First-principles data

Calculations on the (01-11) surface of A-type Y2O3 (P-3m1) (ending in O over Y) with r2SCAN meta-GGA yield a surface energy of 1.04 J/m2. In experiments on Y2O3 (cubic, Ia-3), the mean surface energy is 1.66 J/m² (surface enthalpy). With HSE06 hybrid DFT, we obtain for the (2 1 0) face of As4Ba4Hf (P42/nmc) (Ba (out of BaAs) termination above As (out of BaAs), Ba (out of BaAs), As (out of BaAs), Ba (out of BaAs), Hf, As (out of BaAs) and BaAs, from the bulk band edges) a surface electron affinity of 1.79 eV. With OFR2, we obtain for CuS4V2 (Fd-3m) a spin moment of Cu of 0.00 μB and a spin moment of V of 1.24 μB. With r2SCAN meta-GGA, we obtain for Ni2Rh5Ru (I4/mmm) a formation energy of 0.06 eV/atom. With HSE06 hybrid DFT, we obtain for Gd7O32SiTiV7 (Fmm2) a density of 5.33 g/cm³ and an energy above competing phases of 46 meV/atom. Calculations on PbS4Sn2Zn (Cm) (+1.5% biaxial strain in the (100) plane) with DFT (PBEsol) yield a lowest optical phonon at the zone centre (negative if imaginary) of 46.49 cm⁻¹. With r2SCAN+SOC, we obtain for B2MnW2 (Immm) a spin magnetisation of 0.45 T. Calculations on the (112) surface of TaCuSi (I4/mmm) with r2SCAN meta-GGA yield a work function of 4.75 eV.